First-principles data

HISS predicts that BaZnIn3 [I4mm] has a theoretical electronic band gap of 0.00 eV. r2SCAN+U+rVV10 shifted to the HSE06 gap gives CsRb2CoCl5 [I4/mcm] an index of refraction at 589 nm for light polarized perpendicular to the c-axis of 1.65 and a c-axis refractive index at 589 nm of 1.67. HSE06 + spin-orbit coupling gives In0.75Al0.1875Ga0.0625As/In0.0625Al0.9375Sb on In0.875Al0.125As(001) a conduction band lineup (second layer measured from the first layer) of 1.05 eV, a valence band lineup (first layer measured from the second layer) of -0.421 eV, a theoretical band gap of the first layer of 0.651 eV and a theoretical band gap of the second layer of 1.28 eV. DFT-r2SCAN predicts that Li6Zr2O7 [C2/c] has a G of 71.2 GPa, an elastic modulus of 178 GPa, a transverse contraction ratio of 0.25, a volumetric mass density of 3.57 g/cm³, a B of 117 GPa and a universal anisotropy index A^U of 0.08. PET-OMat-S (machine-learned potential) gives LaRhAs [#109] (-2.25% (001) biaxial strain) a min. optical phonon freq. at Γ (imag. as negative) of 58.44 cm⁻¹. r2SCAN+rVV10 gives CdPo [#216] a K/μ of 3.44, a longitudinal wave velocity of 2.71 km s⁻¹, a sound velocity vT (shear mode) of 1.24 km s⁻¹, an average speed of sound of 1.40 km s⁻¹, a ΘD of 124 K and a glass limit of κ_lat of 0.26 W/(m K). r2SCAN+rVV10 predicts that Cs3Cd2GeCl9 [#164] has a ΔEf of -1.77 eV/atom. r2SCAN+rVV10 with HSE06 band edges predicts that a S-site vacancy in Ag2HgSnS4 [#121] (remark: further charges may be stable) has an ε(2+/0) − Ev of 0.29 eV and an Ec − ε(2+/0) of 0.67 eV.